| Crystal | Symmetry | Method | Result |
|---|---|---|---|
| rhombohedral In4SnS8 | R3m, No. 160 | HSE06 with spin–orbit coupling | undoped carriers of each sign (900 K) 5.3e+16 per cm³ |
| trigonal Mg3Cu2Zn2P4 | P-3m1, No. 164 | r²SCAN | volume 16 Å³/atom |